First-principles data

Within r2SCAN meta-GGA, CoInSn [P4/mbm, no. 127] is found to have a unit cell volume (12 atoms) of 221.4 Å³.

Within HISS+SOC, ZrPdGe [P6$_3$mc, no. 186] is found to have a unit cell volume (Z = 2) of 104.9 Å³.

In$_2$B$_3$P$_2$Sb$_3$ [Imm2, no. 44] was studied in DFT-LDA, where its unit cell volume (20 atoms) equals 415.0 Å³.

Nb$_2$CP MAX phase was studied in DFT (PBEsol), where its unit cell volume equals 106.6 Å³, its number of atoms in the cell equals 8 and its volume per atom equals 13.33 Å³.

Within r2SCAN meta-GGA, CdZn2STe2 [C222] is found to have a volume of the conventional unit cell (12 atoms) of 296.7 Å³ and a volume per atom of 24.72 Å³.

Within r2SCAN meta-GGA, ordered Ga$_{0.2}$Al$_{0.8}$P$_{0.8}$As$_{0.2}$ [Imm2, no. 44] is found to have a volume of the conventional unit cell of 418.0 Å³ and a number of atoms in the cell of 20.

Within r2SCAN meta-GGA, Nb$_6$AlSb [Pm$\bar{3}$, no. 200] is found to have a unit cell volume of 143.6 Å³ and a number of atoms in the cell of 8.

Hf$_{10}$Ga$_6$N [P$\bar{3}$1m, no. 162] was studied in r2SCAN meta-GGA, where its unit cell volume (Z = 1) equals 309.0 Å³.